Within HSE06, Mn on Si's site in amorphous Si3N4 (mean over sites) (remark: this method missed its lab check in oxides; a learned potential made the glass; only 1 of 6 sites gave a value) is found to have a vertical transition level (0 → +1) relative to the valence band maximum of -0.38 eV and a vertical trap depth below the conduction band edge for q = 0 → +1 of 4.52 eV.